Calculated properties

formula & symmetry & method & density of states within about 0.4 eV of the Fermi energy [states/eV per atom] \\
\hline
Nb-Pd-Al compound NbPd$_{2}$Al & #194 & TPSS & 0.623 \\